Calculated properties

Ga<sub>2</sub>ZnZr (P4/mmm) by DFT (r2SCAN) => lowest optical phonon at the zone centre (negative if imaginary) 118.9 cm⁻¹
TiZrHf<sub>2</sub>O<sub>8</sub> (P-42m) by DFT-PBEsol => lowest optical phonon at the zone centre (negative if imaginary) 102.1 cm⁻¹, mean electronic relative permittivity 5.649, long-wavelength refractive index (mean over directions) 2.377, birefringence (extraordinary less ordinary index) 0.001
Al<sub>4</sub>Zn<sub>2</sub>Y<sub>2</sub>SiGe (Amm2) by PET-OMat-S (machine-learned potential) => lowest optical phonon at the zone centre (negative if imaginary) 75.15 cm⁻¹
GaCoMn<sub>2</sub> (F-43m) by DFT-PBEsol (remark: doubtful) => lowest optical phonon at the zone centre (negative if imaginary) 224.1 cm⁻¹
MgTi<sub>3</sub>C (Pm-3m), keeping the Ti<sub>3</sub>AlC lattice by DFT-PBEsol => lowest optical phonon at the zone centre (negative if imaginary) 225.4 cm⁻¹
CaSr<sub>2</sub>BaO<sub>4</sub> (Cmmm), -2.4% biaxial strain in (001), no Poisson relaxation by DFT (r2SCAN) => lowest optical phonon at the zone centre (negative if imaginary) 88.24 cm⁻¹, mean electronic relative permittivity 3.707, long-wavelength refractive index (mean over directions) 1.925
TaCo2Al (P4/mmm) by DFT (LDA) => lowest optical phonon at the zone centre (negative if imaginary) 144.3 cm⁻¹
NbAlO<sub>4</sub> (P2/c) by PET-MAD-S 1.6 (machine-learned potential) => lowest optical phonon at the zone centre (negative if imaginary) 154.9 cm⁻¹
ZrTe2 (R-3m), +0.5% biaxial strain in the (0001) plane by DFT (LDA) => lowest optical phonon at the zone centre (negative if imaginary) 101.0 cm⁻¹
RuZrS (F-43m) by DFT (r2SCAN) => lowest optical phonon at the zone centre (negative if imaginary) 209.8 cm⁻¹
Rb2AgAsF6 (Fm-3m) by DFT-PBEsol => lowest optical phonon at the zone centre (negative if imaginary) -53.35 cm⁻¹, mean electronic relative permittivity 3.119, long-wavelength refractive index (mean over directions) 1.766, birefringence (extraordinary less ordinary index) 0.000
Sc<sub>2</sub>HgSe<sub>2</sub>Te<sub>2</sub> (C2) by DFT (r2SCAN) => lowest optical phonon at the zone centre (negative if imaginary) 24.00 cm⁻¹
ordered In<sub>0.25</sub>Ga<sub>0.75</sub>As (R3m) by DFT (r2SCAN) => lowest optical phonon at the zone centre (negative if imaginary) 42.67 cm⁻¹, mean lattice thermal conductivity at 300 K 20.47 W/(m K), lattice thermal conductivity across the c axis at 300 K 22.65 W/(m K), lattice thermal conductivity along the c axis at 300 K 16.11 W/(m K), mean lattice thermal conductivity at 300 K with a single isotope of each element 20.75 W/(m K)
A15 V3Pt (Pm-3n), +1.5% uniaxial strain along [110], other dimensions held by DFT (r2SCAN) => lowest optical phonon at the zone centre (negative if imaginary) 88.42 cm⁻¹
In<sub>4</sub>N<sub>2</sub>PSb (Cm) by DFT-PBEsol => lowest optical phonon at the zone centre (negative if imaginary) 38.89 cm⁻¹
Mg5CrNi2O8 (P4/mmm) by MACE-MPA-0 (machine-learned potential) => lowest optical phonon at the zone centre (negative if imaginary) 147.2 cm⁻¹
ZrYF<sub>6</sub> (Fm-3m) by vdW-DF-cx => lowest optical phonon at the zone centre (negative if imaginary) -27.01 cm⁻¹
Sn<sub>3</sub>AgCa (I4mm) by DFT (r2SCAN) => lowest optical phonon at the zone centre (negative if imaginary) 19.25 cm⁻¹
PbGeSn<sub>2</sub>S<sub>3</sub>Se (Pm) by SOGGA (remark: doubtful: differences from other cells or methods may come from unequal k-meshes, smearings or other settings) => lowest optical phonon at the zone centre (negative if imaginary) 32.26 cm⁻¹
V2CuC (R-3m) by PET-OMat-S (machine-learned potential) => lowest optical phonon at the zone centre (negative if imaginary) 107.0 cm⁻¹
W<sub>5</sub>Ta (Cmmm) by SevenNet-l3i5 (machine-learned potential) => lowest optical phonon at the zone centre (negative if imaginary) 108.6 cm⁻¹
Pd5Sn7 (I4mm), -4.5% uniaxial strain along [100] by PET-OMat-S (machine-learned potential) => lowest optical phonon at the zone centre (negative if imaginary) 50.82 cm⁻¹
GaCuCl<sub>3</sub>Br (P1) by DFT-PBEsol => lowest optical phonon at the zone centre (negative if imaginary) 44.50 cm⁻¹, mean electronic relative permittivity 3.543, long-wavelength refractive index (mean over directions) 1.882
CoCuP (F-43m) by optPBE-vdW => lowest optical phonon at the zone centre (negative if imaginary) 203.7 cm⁻¹
GaNb<sub>2</sub>AlSb<sub>2</sub> (P-4m2) by hybrid DFT (HSE06) => lowest optical phonon at the zone centre (negative if imaginary) 101.3 cm⁻¹
Cu<sub>2</sub>BeBr<sub>4</sub> (I-42m) by PET-OMAD-S (machine-learned potential) => lowest optical phonon at the zone centre (negative if imaginary) 52.90 cm⁻¹
2H-WSe<sub>2</sub> (P6<sub>3</sub>/mmc), +2.25% (0001) biaxial strain by r²SCAN+D3(BJ) => lowest optical phonon at the zone centre (negative if imaginary) 21.77 cm⁻¹
ZnCuEu<sub>2</sub> (R3m) by r²SCAN+D3(BJ) => lowest optical phonon at the zone centre (negative if imaginary) 58.69 cm⁻¹
ZrNiCu<sub>2</sub>O<sub>4</sub> (P2/m) by DFT-PBEsol => lowest optical phonon at the zone centre (negative if imaginary) 40.36 cm⁻¹
ScCd2 (P6/mmm), on the lattice of ScZn2 by DFT (LDA) => lowest optical phonon at the zone centre (negative if imaginary) -35.23 cm⁻¹
PbCaBa<sub>2</sub>Se<sub>4</sub> (P2/m) by PET-OMat-S (machine-learned potential) => lowest optical phonon at the zone centre (negative if imaginary) 42.19 cm⁻¹
InSc<sub>2</sub>N<sub>3</sub> (Cmcm) by DFT (r2SCAN) => lowest optical phonon at the zone centre (negative if imaginary) 126.0 cm⁻¹, mean lattice thermal conductivity at 300 K 14.51 W/(m K), mean lattice thermal conductivity at 300 K with a single isotope of each element 14.52 W/(m K)